tetragonal BaSrPb (#129) | hybrid DFT (HSE06) | volume of the unit cell (Z = 2) 263.7 Å³
orthorhombic platinum monogermanide | HSE12s | volume of the unit cell 129.4 Å³ | number of atoms in the cell 8
hexagonal CsCuS (#194) | PET-OMAD-S (machine-learned potential) | volume of the unit cell (6 atoms) 145.2 Å³
cubic Cr2AuO4 (#227) | PBE+U | volume of the unit cell (56 atoms) 673.1 Å³
YAuSTe (R-3m) | r2SCAN+D3(BJ) | volume of the unit cell (hexagonal axes, Z = 6) 634.5 Å³ | volume per atom 26.44 Å³
LaRu2Si2 (I4/mmm) | SevenNet-0 (machine-learned potential) | volume of the unit cell (Z = 2) 180.2 Å³ | volume per atom 18.02 Å³
rock-salt indium nitride | DFT (r2SCAN) | volume of the unit cell 100.9 Å³ | number of formula units Z 4 | volume per atom 12.61 Å³
orthorhombic Ta3Pd (#65) | PET-OMAD-S (machine-learned potential) | volume of the unit cell (8 atoms) 134.4 Å³ | volume per atom 16.80 Å³
hexagonal WAl5 (#182) | PET-MAD-S 1.6 (machine-learned potential) | volume of the unit cell 180.9 Å³ | number of formula units Z 2
NaTlO2 (I41/amd) | r2SCAN+D3(BJ) | volume of the unit cell 211.2 Å³ | number of formula units Z 4 | volume per atom 13.20 Å³
monoclinic InScY4Sb6 (#8) | MACE-MPA-0 (machine-learned potential) | volume of the unit cell 856.8 Å³ | number of formula units Z 2
Mo3TiS5Se3 (P3m1) | PBE+D3(BJ) | volume of the unit cell (12 atoms) 220.0 Å³
monoclinic Ba2Mg3In2 (#12) | DFT (r2SCAN) | volume of the unit cell (Z = 2) 458.9 Å³
orthorhombic Ti3S (#63) | DFT (r2SCAN) | volume of the unit cell (Z = 4) 240.0 Å³ | volume per atom 15.00 Å³
hexagonal NaCuTe (#194) | r2SCAN+rVV10 | volume of the unit cell (Z = 2) 139.6 Å³
tetragonal Y2Pd2O5 (#84) | SCAN+rVV10 | volume of the unit cell (Z = 2) 221.8 Å³ | volume per atom 12.32 Å³